| Crystal | Symmetry | System | Theory | Result |
|---|---|---|---|---|
| YV₀.₇₅Cr₀.₂₅O₃ | Pnma | random mixed crystal | r2SCAN+U | mean abs. μ_spin in V spheres 1.51 μ_B; mean abs. μ_spin in Cr spheres 2.43 μ_B |
| Fe₀.₅Ga₁.₅O₃ | R3̄c | random mixed crystal | r2SCAN+U | mean abs. μ_spin in Fe spheres 3.94 μ_B; mean abs. μ_spin in O spheres 0.06 μ_B |